First-principles data

ordered Ga$_{0.5}$Al$_{0.5}$Sb (space group P3m1); r2SCAN; cell volume V (4 atoms): 116.9 Å³; volume per atom: 29.22 Å³
Al$_4$Ni$_3$Rh (space group P4/mmm); r2SCAN; volume of the unit cell: 97.04 Å³; number of atoms in the cell: 8; volume per atom: 12.13 Å³